Ba3CuGa3 (C2/m) by DFT-r2SCAN -> number of electrons in occupied 5p states per Ba atom 5.9, E_F-referenced center of mass of the occupied Ba 5p partial DOS -14.01 eV, number of electrons in occupied 3d states per Cu atom 9.7, E_F-referenced center of mass of the occupied Cu 3d partial DOS -2.94 eV, number of electrons in occupied 4s states per Ga atom 1.5, E_F-referenced center of mass of the occupied Ga 4s partial DOS -5.67 eV